DFT results

r2SCAN meta-GGA gives orthorhombic VAg5S4Br2 in #38 a hole mass (along b) of 0.33 m_e, a hole mass (along a) of 1.7 m_e and a hole mass (along c) of 2.9 m_e.
r2SCAN meta-GGA predicts that trigonal RhSi2O13P3 in #150 has a hole mass (along c) of 2.0 m_e.
r2SCAN meta-GGA predicts that La5O4(TeO3)2Br3 in C2/m has a hole mass (along b) of 2.3 m_e, a hole mass (at 6° from a) of 9.8 m_e and a hole mass (at 6° from the normal to the ab plane) of 14 m_e.
r2SCAN+rVV10 predicts that trigonal AlCaNaCl6 in #149 has a hole mass (in the ab plane) of 32 m_e and a hole mass (along c) of 1.6 m_e.
r2SCAN+rVV10 predicts that FeZr6Br14 in Cmce has a hole mass (along c) of 2.6 m_e, a hole mass (along b) of 3.9 m_e and a hole mass (along a) of 4.7 m_e.
r2SCAN meta-GGA gives monoclinic PbScO5As in #15 a hole mass (along b) of 0.95 m_e, a hole mass (at 9° from the normal to the ab plane) of 2.3 m_e and a hole mass (at 9° from a) of 3.7 m_e.
r2SCAN+rVV10 predicts that trigonal TmPbRbCl6 in #149 has a hole mass (in the ab plane) of 8.0 m_e and a hole mass (along c) of 10 m_e.
r2SCAN+rVV10 predicts that TlPdPaSe3 in Cmcm has a hole mass (along a) of 1.4 m_e, a hole mass (along c) of 3.7 m_e and a hole mass (along b) of 5.6 m_e.
r2SCAN meta-GGA predicts that LuTa3O9 in P21/m has a hole mass (along b) of 1.4 m_e, a hole mass (at 6° from c) of 3.6 m_e and a hole mass (at 6° from the normal to the bc plane) of 7.8 m_e.
r2SCAN+rVV10 predicts that triclinic N3H10PO2S in #2 has a hole mass (at 6° from a) of 3.3 m_e, a hole mass (at 21° from [111]) of 6.4 m_e and a hole mass (at 16° from [01−1]) of 22 m_e.
r2SCAN meta-GGA gives orthorhombic NaNpO5C in #31 a hole mass (along b) of 7.6 m_e and a hole mass (along a) of 13 m_e.
r2SCAN meta-GGA gives monoclinic Pt2CdK2O6 in #12 a hole mass (at 4° from a) of 1.2 m_e, a hole mass (along b) of 2.4 m_e and a hole mass (at 4° from the normal to the ab plane) of 10 m_e.
r2SCAN+rVV10 gives triclinic K2As2Se3S in #1 a hole mass (at 18° from c) of 1.2 m_e, a hole mass (at 13° from a) of 3.3 m_e and a hole mass (at 14° from the normal to the ac plane) of 14 m_e.
r2SCAN meta-GGA gives triclinic Mo2Cu3O9 in #2 a hole mass (at 32° from the normal to the ab plane) of 6.3 m_e and a hole mass (at 28° from a) of 37 m_e.
r2SCAN meta-GGA gives NaPuW2O8 in I-4 a hole mass (in the ab plane) of 30 m_e.
r2SCAN meta-GGA gives monoclinic Zn2AgNaF6 in #15 a hole mass (at 21° from [10−1]) of 28 m_e.
r2SCAN+rVV10 predicts that BaPb2O2Te in P21/m has a hole mass (along b) of 0.42 m_e, a hole mass (at 3° from a) of 1.3 m_e and a hole mass (at 3° from the normal to the ab plane) of 5.7 m_e.
r2SCAN meta-GGA predicts that orthorhombic rubidium difluorophosphate in #62 has a hole mass (along b) of 7.9 m_e and a hole mass (along c) of 15 m_e.
r2SCAN+rVV10 predicts that triclinic C10H10CuN2O6P2 in #2 has a hole mass (at 9° from a) of 11 m_e and a hole mass (at 10° from [01−1]) of 14 m_e.
r2SCAN meta-GGA gives rhombohedral Y3O3Se in #148 a hole mass (in the ab plane) of 2.5 m_e and a hole mass (along c) of 9.8 m_e.
r2SCAN+U+rVV10 predicts that triclinic MnCo5MgO12 in #1 has a hole mass (at 16° from b) of 2.1 m_e and a hole mass (at 14° from a) of 2.7 m_e.
r2SCAN+U gives monoclinic Ga2MnF6 in #15 a hole mass (along c) of 6.5 m_e.
r2SCAN+U gives tetragonal Mn3Rb4F10 in #139 a hole mass (in the ab plane) of 29 m_e.
r2SCAN+U predicts that triclinic K2Mn(SO4)2·2H2O in #2 has a hole mass (at 3° from b) of 1.9 m_e and a hole mass (at 10° from the normal to the bc plane) of 12 m_e.